We ran r2SCAN+rVV10 on ordered W0.5Mo0.5TeSe (P-6m2) and found that its theoretical minimum direct band gap is 0.77 eV and its theoretical band-gap energy (incl. SOC) is 0.64 eV.
When Cs2AgBiBr6 (Fm-3m) is calculated with r2SCAN, the bulk modulus B is 25 GPa. Experimentally, Cs2AgBiBr6 (Fm-3m) has a bulk modulus of 27.3 GPa.
We ran PBEsol on MnCuSi (Cm) (remark: doubtful) and found that its net magnetic moment μ is 0.6 μ_B/atom.
When La6Hf2Sc (Immm) is calculated with MS0, the DOS near E_F (about ±0.4 eV) is 1.381 states/eV per atom and the mixing energy relative to La2Sc and La2Hf in the Immm structure is -0.283 meV/atom.
We ran HSE06 on Be on Ga's site in β-Ga2O3 (C2/m) and found that its net magnetic moment of the defect with charge +1 is 2 Bohr magnetons, its net magnetic moment of the defect with charge 0 is 1 Bohr magnetons and its net magnetic moment of the defect with charge -1 is 0 Bohr magnetons.
When C9H17NO4 (P2_1) is calculated with r2SCAN+rVV10, the electron effective mass is 2.10 m_e.
We ran r2SCAN on LiCaMgSiN3 (C2/m) and found that its ρ_calc is 2.90 g/cc, its E_hull (compound itself excluded from the hull) is 3 meV/atom and its cohesive energy E_c is 4.69 eV atom⁻¹.
When K2LiAsF6 (Fm-3m) is calculated with r2SCAN shifted to the HSE06 gap, the E_onset (direct absorption, α = 10/μm) is 6.31 eV, the α_dir(589 nm) is 0.00 per μm and the ideal PCE at 0.5 μm absorber thickness (direct transitions only) is 0.0 %.
We ran r2SCAN+DMFT at 600 K with a fixed double counting, paramagnetic on Ca2Co3RuGa3Ge (Pmm2) (double counting: fixed, bands: r2scan, kelvin: 600) and found that its paramagnetic DMFT band gap is 0.0 eV, its DMFT quasiparticle mass enhancement m*/m_b is 1.28, its Sommerfeld constant per formula unit calculated within DMFT is 15.4 mJ/(mol K²), its largest persistent on-site moment along one axis in the paramagnetic DMFT solution is 0.23 Bohr magnetons and its largest DMFT instantaneous on-site magnetic moment (z component) is 1.45 Bohr magnetons.
We ran r2SCAN+rVV10 on LiC12 (P6/mmm) and found that its average Li Bader charge is 0.89 e and its average C Bader charge is -0.07 e.
When Ag8Se6S (Pm-3) is calculated with r2SCAN+rVV10, the formation energy per atom is 0.0 eV atom⁻¹.
When a neutral V_Pd center (site 2 of 5) in ZrPd14Bi (P4/mmm) (supercell size: 32 atoms, reference: pure elements) is calculated with SOGGA (remark: doubtful: it includes the strain energy of another functional's geometry), the energy of formation is 1.5 eV.
When Cu2ZnSiO4 (I-4) is calculated with r2SCAN, the lowest zone-center optical phonon frequency (negative if imaginary) is -107.3 1/cm.
We ran r2SCAN with HSE06 band edges on a Ti_i center in Lu2Ti4O11 (C2/c) (remark: further charges may be stable) and found that its ZPL position for hole capture by a center of charge +3 is 3.37 eV, its relaxation energy for hole capture in charge state +3 is 1.20 eV, its emission peak energy for radiative hole capture in charge state +3 is 2.17 eV and its PL FWHM (300 K, hole capture, initial charge +3) is 0.77 eV.
When BiSb3Te6 (Cm) is calculated with r2SCAN+rVV10, the C46 is 9.6 GPa.
When SrMg2Ge2 (I4/mmm) is calculated with r2SCAN, the shear modulus of elasticity is 37.9 GPa, the elastic modulus (E) is 91.1 GPa, the lateral contraction ratio ν is 0.20, the ρ_calc is 4.00 g/cc, the hydrostatic bulk modulus is 51.0 GPa and the universal elastic anisotropy (A_U) is 0.15.